We ran r2SCAN+rVV10 on YSbAs2 in Pm and found that its Y 4d contribution to N(EF) in states per eV per Y atom is 0.084, its Sb 5s contribution to N(EF) in states per eV per Sb atom is 0.011, its Sb 5p contribution to N(EF) in states per eV per Sb atom is 0.016, its As 4s contribution to N(EF) in states per eV per As atom is 0.001 and its As 4p contribution to N(EF) in states per eV per As atom is 0.021.